First-principles data

- LaHfGe3 (No. 194): r²SCAN density of states at the Fermi level 0.23 per eV per atom
- Ca2CoZnC (No. 123): r²SCAN density of states at the Fermi level 0.46 per eV per atom
- La12Co6Si (Im-3): r²SCAN density of states at the Fermi level 0.66 per eV per atom
- Nb3MoSeS7 (No. 160): r2SCAN+rVV10 density of states at the Fermi level 0.45 per eV per atom
- Nb3Cr2Ru (P4/mmm): r²SCAN density of states at the Fermi level 0.47 per eV per atom
- Pd3SbAs (No. 12): r²SCAN density of states at the Fermi level 0.33 per eV per atom
- VW4Cr (No. 123): r²SCAN density of states at the Fermi level 0.41 per eV per atom
- BaYbZn2Sn2 (No. 164): r²SCAN density of states at the Fermi level 0.32 per eV per atom
- Pt7Cu3 (C2/m): r²SCAN density of states at the Fermi level 0.73 per eV per atom
- Ti2RhGe2 (No. 127): r²SCAN density of states at the Fermi level 0.52 per eV per atom
- ruthenium monosilicide (No. 71): r²SCAN density of states at the Fermi level 0.38 per eV per atom
- PdPtCuIn (I-4m2): r²SCAN density of states at the Fermi level 0.23 per eV per atom
- Sm4Mg7Ge6 (C2/m): r²SCAN density of states at the Fermi level 0.41 per eV per atom
- La3Rh2(CN)2N (I4/mmm): r²SCAN density of states at the Fermi level 0.23 per eV per atom
- 1T-cobalt diselenide: r2SCAN+rVV10 density of states at the Fermi level 0.55 per eV per atom
- La2MgRh4Ge3 (P-4m2): r²SCAN density of states at the Fermi level 0.68 per eV per atom
- RuRh (No. 187): r²SCAN density of states at the Fermi level 1.05 per eV per atom
- CrMnZn (No. 44): r²SCAN density of states at the Fermi level 0.29 per eV per atom
- BaPdAs (No. 194): r2SCAN+rVV10 density of states at the Fermi level 0.61 per eV per atom
- Mg2ZrRh3 (No. 123): r²SCAN density of states at the Fermi level 0.30 per eV per atom
- Y3WAl3Ge2 (No. 189): r²SCAN density of states at the Fermi level 0.33 per eV per atom
- Mn2FeO4 (C2/m): r2SCAN+U density of states at the Fermi level 0.30 per eV per atom
- Fe3Pt4Zn (Pmmm): r²SCAN density of states at the Fermi level 0.46 per eV per atom
- Fe2Ni2Pd2Pt (C2/m): r²SCAN density of states at the Fermi level 0.71 per eV per atom